Calculated properties

With DFT (PBEsol), we obtain for a LaRuIrP₂(100) slab [P4/nmm, no. 129] (film 8.4 angstroms in thickness) a density of states within about 0.2 eV of the Fermi energy of 0.577 states/eV per atom.
With r2SCAN meta-GGA, we obtain for CsHgHF₆ [Cm, no. 8] a hull distance of 0.0 meV/atom, an E_coh of 2.68 eV/atom, a density of 5.05 g cm⁻³ and a formation energy with SOC of -1.720 eV/atom.
Calculations on SrCu₂O₃ [Cmmm, no. 65] with r2SCAN meta-GGA yield a frequency-pressure slope of the highest phonon mode of 3.9 cm-1/GPa, a γi of the highest-frequency mode of 0.58, a lowest mode Grüneisen parameter γi, excluding modes below 50 cm-1 of -0.5 and a K of 90 GPa.
Calculations on ScMoV₄ [F4̄3m, no. 216] (constrained to the ScMoCr₄ lattice) with r2SCAN meta-GGA yield a lowest zone-center optical phonon frequency (negative if imaginary) of 120.1 cm⁻¹.
Calculations on Mg₂Au₃Sb [P3̄m1, no. 164] with HSE06 hybrid DFT yield a density of states within about 0.2 eV of the Fermi energy of 0.234 states/eV per atom.
Calculations on a Pd₄S(100) slab [P4̄2₁c, no. 114] (terminated by half a layer of S over Pd) with r2SCAN meta-GGA yield a tensile surface stress τ averaged over in-plane directions of 1.1 N/m.
Calculations on Ca₁₂Bi₄N₃Se [Im3̄m, no. 229] with r²SCAN+rVV10 yield a mean Bader basin volume V_Bader of Ca of 15.0 Å³, a mean Bader basin volume V_Bader of Bi of 57.3 Å³, a mean Bader basin volume V_Bader of N of 20.4 Å³ and a mean Bader basin volume V_Bader of Se of 32.4 Å³.
Calculations on C₂₄H₂₂Mn₃N₂₈ [C2, no. 5] with r²SCAN+rVV10 shifted to the HSE06 gap yield a principal refractive index at 589 nm (axis close to the bc-plane normal) of 1.67, a refractive index for 589 nm light polarised parallel to the b-axis of 2.21 and a RI at 589 nm (7° from the c axis) of 2.26.